Formula  Symmetry  System  Functional  Wavenumber of the lowest-lying optical phonon at the Brillouin zone centre (negative if imaginary) [cm^-1]
rhombohedral InGa5P6  R3  -  PET-MAD-S 1.6 (machine-learned potential)  73.83
monoclinic W3VN4  Pm  -  PET-MAD-S 1.6 (machine-learned potential)  120.0
monoclinic CdAlSiN3  P21  -3% (100) biaxial strain  HSE06 hybrid DFT  119.8
NbMoPt4  Pmmm  -  DFT (PBEsol)  78.47